Simulation summary

lanthanum nickel silicide (LaNiSi) [No. 64] | r²SCAN+rVV10 | conventional cell volume 493.9 Å³ | number of atoms in the cell 24
intermetallic Mg2ScCu [No. 216] | GGA-PBEsol | volume of the conventional unit cell (Z = 4) 290.7 Å³ | volume per atom 18.17 Å³
potassium iridium oxide (K4IrO4) [No. 87] | r²SCAN | unit cell volume 327.2 Å³ | number of formula units Z 2
beryllium zinc oxide (BeZnO2) [No. 156] | SevenNet-l3i5 (machine-learned potential) | unit-cell volume 38.55 Å³ | number of atoms in the cell 4
cadmium lead silicide (CdPbSi) [No. 194] | PET-MAD-S 1.6 (machine-learned potential) | unit cell volume 140.7 Å³ | number of atoms in the cell 6
antifluorite Mg2Ge [Fm-3m] | r²SCAN+D3(BJ) | unit cell volume (12 atoms) 252.9 Å³ | volume per atom 21.08 Å³
calcium zinc magnesium oxide (CaZnMg2O4) [No. 25] | r²SCAN | conventional cell volume (Z = 1) 84.39 Å³ | volume per atom 10.55 Å³
ZrSiCSn [Pmm2] | GGA-PBE | conventional cell volume (4 atoms) 74.92 Å³ | volume per atom 18.73 Å³
tantalum nickel silicide (Ta3Ni5Si) [No. 193] | r²SCAN | cell volume (36 atoms) 459.0 Å³
intermetallic Cd2Ag3In3 [No. 187] | BLYP | unit-cell volume 199.3 Å³ | number of atoms in the cell 8
intermetallic TaIrRhZn [No. 44] | vdW-DF2 | unit cell volume (8 atoms) 129.3 Å³
intermetallic LaZnIn2 [No. 12] | r²SCAN+D3(BJ)-ATM+SOC | unit cell volume (8 atoms) 199.1 Å³
Mg3ZnSe4 [I-42m] | r²SCAN+rVV10 | cell volume 401.9 Å³ | number of formula units Z 2
intermetallic W5Re [No. 65] | r²SCAN | unit cell volume (12 atoms) 188.6 Å³
indium aluminum selenide (InAlSe2) [No. 122] | GGA-PBEsol | volume of the unit cell 421.7 Å³ | number of atoms in the cell 16
strontium copper fluoride (Sr5Cu2F12) [No. 123] | r²SCAN+rVV10 | cell volume 297.5 Å³ | number of atoms in the cell 19
BaAgGa [P4/nmm] | GGA-PBEsol | unit cell volume 164.2 Å³ | number of atoms in the cell 6
zirconium tantalum gallium carbide (Zr4Ta2Ga3C3) [No. 15] | r²SCAN | volume of the conventional unit cell (48 atoms) 760.8 Å³
cesium lithium cobalt fluoride (CsLiCoF4) [No. 216] | r²SCAN | volume of the conventional unit cell (28 atoms) 613.2 Å³
cesium sodium indium silicide (CsNaIn2Si2) [No. 99] | HSE | volume of the unit cell 185.2 Å³ | number of formula units Z 1 | volume per atom 30.86 Å³
magnesium cobalt boride (Mg2Co5B4) [No. 69] | r²SCAN | unit cell volume (Z = 4) 447.5 Å³ | volume per atom 10.17 Å³
titanium nickel arsenide (TiNi6As) [No. 123] | MACE-MPA-0 (machine-learned potential) | unit cell volume 93.43 Å³ | number of atoms in the cell 8
CsCl-type strontium monoxide | r²SCAN | unit cell volume (2 atoms) 29.88 Å³ | volume per atom 14.94 Å³
Y2OSeF2 [R-3m] | SevenNet-l3i5 (machine-learned potential) | conventional cell volume (hexagonal axes, 36 atoms) 575.4 Å³ | volume per atom 15.98 Å³